At the DFT-LDA level, a sheet of PbZnSeTe (two layers, turned 180°, Se over Zn) shows a binding energy of the two layers of 0.178 J/m².
According to rev-vdW-DF2, a freestanding sheet of GaSe (gallium selenide) (two layers, parallel, Se over Se) has a binding energy of the two layers of 0.153 J/m².
At the rVV10 level, a freestanding sheet of Te₂Se (two layers, parallel, Te over Te) (remark: doubtful: a label or description may not fit the structure that was computed) shows a binding energy of the two layers of 0.450 J/m².
At the rVV10 level, a freestanding sheet of AlGaSeS (two layers, turned 180°, Se over S) shows a binding energy of the two layers of 0.204 J/m².
According to DFT-LDA, a freestanding sheet of SnAt₂ (two layers, parallel, At over Sn) has a binding energy of the two layers of 0.136 J/m².
At the r2SCAN+D3(BJ) level, a freestanding sheet of In₂O (indium oxide) (two layers, parallel, In over O) (remark: doubtful) shows a binding energy of the two layers of 0.383 J/m².
According to r2SCAN+D3(BJ), a freestanding sheet of Sb₂S₂Te (two layers, parallel, S over Sb) has a binding energy of the two layers of 0.294 J/m².